Calculated properties

Formula, Symmetry, Case, Theory, Remark, Surface energy [J m⁻²]
Sr2Pd2Pt, Immm, (011)-oriented surface, r2SCAN meta-GGA, -, 0.87
BaPbP, P4/nmm, (110)-oriented surface, r2SCAN meta-GGA, -, 0.34
W5Ag2, C2/m, "(110)-oriented surface, 13.1 Å film", HISS, doubtful: it includes the strain energy of another functional's geometry, 3.15
MgZn2Al2, I4/mmm, "(100) surface, 9.7 Å film", HSEsol, doubtful: it includes the strain energy of another functional's geometry, 1.14
Ti2CoPd, P4/mmm, "(100)-oriented surface, terminated by half a plane of CoPd over 2 Ti", r2SCAN meta-GGA, -, 2.12
BaAg2In5, Immm, "(011)-oriented surface, terminated by half a plane of Ba over In", r2SCAN meta-GGA, -, 0.69
Pr2Zn6Ge3, P-62m, "(10-10) surface, ending in Ge over Pr", r2SCAN meta-GGA, -, 1.13
Y12Cu5In, Immm, (011)-oriented surface, DFT (PBEsol), -, 1.25
Cs2AuBi, Cmme, (001) surface, r2SCAN meta-GGA, -, 0.11
Zr2Ga3, Fdd2, (131)-oriented surface, r2SCAN meta-GGA, -, 1.81
LiMgAs, F-43m, (210)-oriented surface, r2SCAN meta-GGA, perhaps lowered by a distortion, 0.21
V4W3Mn, P4/mmm, "(110)-oriented surface, 4.2 Å film", r2SCAN meta-GGA, -, 3.18
BaVAs2O8, C2/m, "(100)-oriented surface, 4.1 Å film", r2SCAN+SOC, -, 1.34
Ca4HfTi3Si4O20, P-1, (11-1) surface, r2SCAN meta-GGA, -, 0.82
Zr3TaN2, Cmcm, (111)-oriented surface, r2SCAN meta-GGA, -, 2.39
Nb6C3P2SI, R3m, (0001) surface, r2SCAN+D3, -, 0.36